First-principles data

crystal  space group  functional  average plasma frequency ω$_{p}$ [eV]
Nb$_{3}$C$_{2}$  Fddd, no. 70  r2SCAN+rVV10, from the Fermi surface  2.75